Simulation summary

Crystal; Space group; Case; Functional; Calculated direct gap Eg,dir [eV]
monoclinic chlorine; C2/m; -; TASK; 2.760
monoclinic SrCu2SiSe2Te2; C2; at the lattice parameters of BaCu2SiSe2Te2; DSH; 2.674